Computed values

Meep, on r²SCAN run on Ga1 Si3 Sr4 (Pmm2) finished: extinction ratio of the wire grid at 365 nm = 26.3 dB, wire-grid transmission for the passed polarisation at 365 nm = 65 %